Simulation summary

Task: estimate the DFT-r2SCAN result for Ca3Rh2Be2Si4 in Immm.
Answer: volume of the conventional unit cell (22 atoms) 389.0 Å³

Task: estimate the DFT-PBEsol result for NbCrN in P4/nmm.
Answer: volume of the unit cell 65.40 Å³ and number of formula units Z 2

Task: estimate the DFT-r2SCAN result for MnFeCl4 in P21212.
Answer: volume of the conventional unit cell (12 atoms) 255.4 Å³

Q: What does r2SCAN+D4 give for As4OS3·H2O in P1?
A: The unit cell volume (Z = 1) is 221.4 Å³.

Task: estimate the PET-MAD-S 1.6 (machine-learned potential) result for Y4IrCuZn2 in R-3m.
Answer: unit cell volume (hexagonal axes) 510.7 Å³ and number of atoms in the cell 24

Q: What does SevenNet-0 (machine-learned potential) give for LiAlPb2O6 in P4/mmm?
A: The volume of the conventional unit cell is 143.0 Å³ and the number of atoms in the cell is 10.

Q: What does DFT-r2SCAN give for W3Ta2 in R-3m?
A: The volume of the unit cell (hexagonal axes, 15 atoms) is 249.3 Å³.

Q: What does DFT-r2SCAN give for cadmium metaarsenate in P-31m?
A: The unit-cell volume is 100.2 Å³, the number of atoms in the cell is 9 and the volume per atom is 11.13 Å³.